## Co2ZnAl3 [P4/mmm, no. 123]
SevenNet-0 (machine-learned potential) results
remark: doubtful: it relaxed to a cell whose proportions differ from the given one's by over 8%
conventional cell volume: 78.79 Å³
number of formula units Z: 1

## Mg8In3 [P-1, no. 2]
r²SCAN results
conventional cell volume: 500.1 Å³
number of atoms in the cell: 22

## Re2CoSn3 [Cmmm]
HSE results
conventional cell volume (Z = 2): 228.6 Å³

## NaOH·H2O [P-1, no. 2]
r²SCAN+rVV10 results
conventional cell volume (Z = 2): 99.24 Å³
volume per atom: 8.270 Å³

## Ti5Pb [Cmmm]
PET-OMAD-S (machine-learned potential) results
conventional cell volume (12 atoms): 211.8 Å³

## V2H [C2/m, no. 12]
r²SCAN results
conventional cell volume (Z = 2): 56.94 Å³
volume per atom: 9.490 Å³

## Ba2AgGa [P2_1/m, no. 11]
r²SCAN results
conventional cell volume: 285.1 Å³
number of formula units Z: 2
volume per atom: 35.64 Å³

## pyrite-type CoPS
r²SCAN results
conventional cell volume (Z = 4): 157.9 Å³
volume per atom: 13.15 Å³

## K2Sn2S5 [C2/c, no. 15]
r²SCAN results
conventional cell volume: 966.6 Å³
number of atoms in the cell: 36

## Al4O5 [Cmcm, no. 63]
LDA+U results
conventional cell volume: 358.9 Å³
number of atoms in the cell: 36

## WCoB [Pnma]
r²SCAN results
conventional cell volume: 121.0 Å³
number of formula units Z: 4

## LuCu2O4 [I41/a]
GGA-PBEsol results
conventional cell volume: 292.6 Å³
number of formula units Z: 4

## V3As2 [P4/m, no. 83]
SevenNet-l3i5 (machine-learned potential) results
conventional cell volume: 293.8 Å³
number of atoms in the cell: 20
volume per atom: 14.69 Å³

## CaMg2(PO4)2 [P-3, no. 147]
r²SCAN results
conventional cell volume (Z = 1): 174.1 Å³

## Pt3CoAl4 [R3, no. 146]
EAM (force field) results
conventional cell volume (hexagonal axes, 24 atoms): 355.3 Å³

## Ag2MnIn [Fm-3m, no. 225]
r²SCAN results
conventional cell volume: 287.7 Å³
number of formula units Z: 4